Calculated properties

Zr5Pd (Cmmm) was studied in r²SCAN, where its average volume per atom equals 21 Å³ per atom.
Within r²SCAN+U, Sr₂NiUO₆ (P2₁/c) is found to have an average volume per atom of 14 Å³ per atom.
ordered In₀.₈Ga₀.₂N (R-3m) was studied in r²SCAN, where its average volume per atom equals 12 Å³ per atom.
Within r²SCAN+U, Mg₃Ni₃MnO₈ (R-3m) is found to have an average volume per atom of 10 Å³ per atom.